We ran r²SCAN on CLa2MgSn (#123) and found that its L* is 71, its redness (a*) is 1, its color parameter b* is -5 and its CIE 1976 a,b chroma is 5. We ran r²SCAN on HfP2Sr (#160) and found that its L* is 68, its redness (a*) is 5, its color parameter b* is 15 and its CIE 1976 a,b chroma is 16. We ran r²SCAN on PtS2SeY4 (#10) and found that its L* is 62, its redness (a*) is 1, its color parameter b* is 7 and its CIE 1976 a,b chroma is 7. When Cu7Rh3 (#12) is calculated with r²SCAN, the L* is 84, the redness (a*) is 1, the color parameter b* is 3 and the CIE 1976 a,b chroma is 3. We ran r²SCAN on B4Ni4Sc (#137) and found that its L* is 81, its redness (a*) is -5, its color parameter b* is 11 and its CIE 1976 a,b chroma is 13. When Cd2Lu (#191) is calculated with r²SCAN, the L* is 77, the redness (a*) is 9, the color parameter b* is 5 and the CIE 1976 a,b chroma is 10. We ran r²SCAN on C2Mo5 (#15) and found that its L* is 80, its redness (a*) is 2, its color parameter b* is 0.00 and its CIE 1976 a,b chroma is 2. We ran r²SCAN on In3La2 (#127) and found that its L* is 79, its redness (a*) is 2, its color parameter b* is 1 and its CIE 1976 a,b chroma is 2. When GaMg5 (#38) is calculated with r²SCAN, the L* is 95, the redness (a*) is 0.00, the color parameter b* is 0.00 and the CIE 1976 a,b chroma is 0.00. We ran r²SCAN on Ag5Au2Sn (Pbam) and found that its L* is 91, its redness (a*) is -2, its color parameter b* is 4 and its CIE 1976 a,b chroma is 4. We ran r²SCAN on Ba2PtIn6 (P-3m1) and found that its L* is 83, its redness (a*) is -2, its color parameter b* is 6 and its CIE 1976 a,b chroma is 6. When Ba2RhCu (R3m) is calculated with r2SCAN+rVV10, the L* is 72, the redness (a*) is -2, the color parameter b* is -1 and the CIE 1976 a,b chroma is 3. When PPdRh (#62) is calculated with r²SCAN, the L* is 75, the redness (a*) is 5, the color parameter b* is 0.00 and the CIE 1976 a,b chroma is 5. We ran r²SCAN on GaNiPd (#62) and found that its L* is 79, its redness (a*) is 1, its color parameter b* is 6 and its CIE 1976 a,b chroma is 6. We ran r²SCAN on La3Pd5Si (#74) and found that its L* is 76, its redness (a*) is -1, its color parameter b* is 4 and its CIE 1976 a,b chroma is 5. When Ir2RuTi3 (#123) is calculated with r²SCAN, the L* is 79, the redness (a*) is -1, the color parameter b* is 0.00 and the CIE 1976 a,b chroma is 2.